Calculated properties

DFT (r2SCAN) run on Rb2KSnF8 (P2/m) finished: volume = 19.4 Å³ per atom
r2SCAN with spin–orbit coupling run on LiLaGe2 (Pnma), conduction-band electrons (remark: The undoped crystal's own electrons and holes change the coefficient by 10 μV/K or more up to 10²¹ per cm³ at 300 K, up to 10²¹ at 600 K and up to 10²¹ at 900 K, and the second set's often at heavier doping and lower temperature too. Those values, of which some even have their sign reversed, hang on the overlap, and on giving electrons and holes the same relaxation time. r2SCAN can close a real gap. HSE06 gives these bands no gap) finished: Seebeck coefficient at 300 K (doping 1e+18 per cm³) = 5 μV/K, Seebeck coefficient at 300 K (doping 1e+19 per cm³) = 5 μV/K, Seebeck coefficient at 300 K (doping 1e+20 per cm³) = 5 μV/K, Seebeck coefficient at 300 K (doping 1e+21 per cm³) = 0 μV/K
HSE06 with spin–orbit coupling run on brookite (titania), conduction-band electrons finished: highest power factor over relaxation time (300 K) = 7.4 ×10¹⁰ W/(m K² s), highest power factor over relaxation time (600 K) = 17 ×10¹⁰ W/(m K² s), highest power factor over relaxation time (900 K) = 25 ×10¹⁰ W/(m K² s)
DFT (r2SCAN) run on GaVMo3S8 (R3m) finished: electrons per atom (filled shells, Ga 4s) = 1.0, band centre from the valence band top (filled shells, Ga 4s) = -8.79 eV, electrons per atom (filled shells, Ga 4p) = 1.7, electrons per atom (filled shells, V 3d) = 3.8, band centre from the valence band top (filled shells, V 3d) = -2.27 eV, electrons per atom (filled shells, Mo 4d) = 5.1